{"compound": "C20H10Br2O5", "space_group": "Cc", "method": "r²SCAN+rVV10", "unit-cell volume (148 atoms) [Å³]": 1664}
{"compound": "MgCd2Zn2O5", "space_group": "C2221", "method": "MACE-MPA-0 (machine-learned potential)", "cell volume (40 atoms) [Å³]": 562.1}
{"compound": "BaRh2Cd", "space_group": "R-3m, No. 166", "method": "HSE06", "unit-cell volume (hexagonal axes) [Å³]": 305.0, "number of formula units Z": 3, "volume per atom [Å³]": 25.42}
{"compound": "CsNaInBi", "space_group": "R3m, No. 160", "method": "r2SCAN", "volume of the conventional unit cell (hexagonal axes) [Å³]": 504.6, "number of formula units Z": 3, "volume per atom [Å³]": 42.05}
{"compound": "BiPdIr2O6", "space_group": "Cmmm", "method": "r2SCAN", "conventional cell volume [Å³]": 242.6, "number of formula units Z": 2, "volume per atom [Å³]": 12.13}
{"compound": "Cr3AlC2", "space_group": "P63/mmc", "method": "r2SCAN", "unit cell volume [Å³]": 130.8, "number of formula units Z": 2, "volume per atom [Å³]": 10.90}
{"compound": "LiCa2AsO", "space_group": "P4/mmm, No. 123", "method": "PBEsol", "cell volume [Å³]": 87.65, "number of atoms in the cell": 5}
{"compound": "MnNiPtAl", "space_group": "F-43m, No. 216", "method": "r2SCAN", "unit cell volume [Å³]": 215.2, "number of atoms in the cell": 16}
{"compound": "Ti2Ge", "space_group": "I4/mcm, No. 140", "method": "r²SCAN+SOC", "volume of the unit cell [Å³]": 193.8, "number of atoms in the cell": 12, "volume per atom [Å³]": 16.15}
{"compound": "KZnAs", "space_group": "P63/mmc", "method": "r2SCAN", "volume of the conventional unit cell [Å³]": 157.1, "number of atoms in the cell": 6}
{"compound": "K3Cu2F7", "space_group": "I4/mmm, No. 139", "method": "r2SCAN", "volume of the unit cell (Z = 2) [Å³]": 340.8}
{"compound": "MnCoPd2", "space_group": "Pmmm", "method": "MACE-MPA-0 (machine-learned potential)", "cell volume V [Å³]": 57.07, "number of formula units Z": 1}